Calculated properties

Al₃GaP₄ (Amm2, orthorhombic) / PBEsol+D3(BJ) / cell volume V (16 atoms) 337.1 Å³
Pd6CuNiZn4 (I4/mmm) / SevenNet-l3i5 (machine-learned potential) / cell volume (24 atoms) 339.5 Å³
L12 Fe₃Ga (Pm3̄m, cubic) / DFT-r2SCAN / conventional cell volume 48.25 Å³ / number of formula units Z 1 / volume per atom 12.06 Å³
Ti₄Ni₄In₂SbAs (I4̄, tetragonal) / DFT-r2SCAN / conventional cell volume 397.1 Å³ / number of formula units Z 2
TaTiMoPd (P4mm, tetragonal) / DFT-PBEsol / volume of the unit cell 63.22 Å³ / number of atoms in the cell 4
CsCuBr3 (P63/mmc) / DFT-PBEsol / unit cell volume 287.4 Å³ / number of formula units Z 2 / volume per atom 28.74 Å³
Zn₂V₃O₈ (P6₃mc, hexagonal) / r2SCAN+U / conventional cell volume (Z = 2) 274.0 Å³
Au₃Sb₂ (R3̄m, rhombohedral) / SevenNet-0 (machine-learned potential) (remark: doubtful: it relaxed to a cell whose proportions differ from the given one's by over 8%) / volume of the unit cell (hexagonal axes) 344.7 Å³ / number of formula units Z 3
Cd₂SbBr (P3m1, trigonal) / DFT-PBEsol / volume of the unit cell (Z = 1) 136.2 Å³ / volume per atom 34.05 Å³
hexagonal MnNiGe (P6₃/mmc, hexagonal) / DFT-r2SCAN / volume of the conventional unit cell 78.42 Å³ / number of formula units Z 2 / volume per atom 13.07 Å³
B27 TiSi / DFT-PBEsol / cell volume V 116.0 Å³ / number of formula units Z 4 / volume per atom 14.49 Å³
Sn₄SiGe₅ (Imm2, orthorhombic) / optB88-vdW / unit cell volume 577.9 Å³ / number of formula units Z 2
Cd₄S₂SeTe (I4̄2m, tetragonal) / DFT (LDA) / cell volume V 436.3 Å³ / number of formula units Z 2
Ba₄Zn₂N₂AsP (Pm, monoclinic) / DFT-r2SCAN / volume of the unit cell (10 atoms) 256.3 Å³
La2Sb (I4/mmm) / DFT-PBE / volume of the unit cell (12 atoms) 394.8 Å³ / volume per atom 32.90 Å³
MgSiO₃ (P2₁/m, monoclinic) / SevenNet-0+D3(BJ) (machine-learned potential) / unit cell volume (Z = 2) 110.4 Å³
W₂Zr₃N₅ (P6̄m2, hexagonal) / TM / unit cell volume 113.3 Å³ / number of formula units Z 1 / volume per atom 11.33 Å³
GaB₃PSb₂As (Pm, monoclinic) / PET-OMat-S (machine-learned potential) / conventional cell volume (Z = 1) 141.1 Å³
CaO₂ (I4/mmm, tetragonal) / r2SCAN+rVV10 / volume of the conventional unit cell 70.68 Å³ / number of atoms in the cell 6
AlB2-type ScB2 (P6/mmm) / DFT-PBEsol / unit cell volume 29.48 Å³ / number of atoms in the cell 3
La5PdSe4 (I4/mmm) / r2SCAN+rVV10 / conventional cell volume (20 atoms) 561.4 Å³
SnSi₇ (P4̄3m, cubic) / DFT-PBEsol / volume of the unit cell 172.7 Å³ / number of formula units Z 1 / volume per atom 21.59 Å³
In₂B₃P₅ (Imm2, orthorhombic) / DFT-PBEsol / volume of the conventional unit cell 314.3 Å³ / number of formula units Z 2
Na₃Sc₂AlSb₃H₃ (R3, rhombohedral) / DFT-r2SCAN / unit cell volume (hexagonal axes) 805.9 Å³ / number of formula units Z 3
LaYAgAu (Amm2, orthorhombic) / DFT-r2SCAN / unit cell volume (Z = 2) 209.1 Å³
ScGeSb (P4/nmm, tetragonal) / DFT-r2SCAN / volume of the unit cell (Z = 2) 128.6 Å³
Li₃Nb₄O₁₂ (P1, triclinic) / r2SCAN+rVV10 / volume of the conventional unit cell 212.4 Å³ / number of atoms in the cell 19 / volume per atom 11.18 Å³
Y₂PdMn₃Ga₄ (P4̄m2, tetragonal) / PET-OMat-S (machine-learned potential) / volume of the conventional unit cell (Z = 1) 182.8 Å³
TaAlIr₃ (Cmcm, orthorhombic) / DFT-HSE06 / cell volume 295.6 Å³ / number of atoms in the cell 20 / volume per atom 14.78 Å³
Li₂TlICl₂ (I4̄2m, tetragonal) / DFT-HSE06 / conventional cell volume (Z = 4) 658.5 Å³
Ag₂CuIn (I4̄m2, tetragonal) / MACE-MPA-0 (machine-learned potential) / cell volume V 139.8 Å³ / number of atoms in the cell 8 / volume per atom 17.47 Å³
cubic antiperovskite Ba₃SnO / DFT-PBEsol / cell volume 156.5 Å³ / number of atoms in the cell 5 / volume per atom 31.30 Å³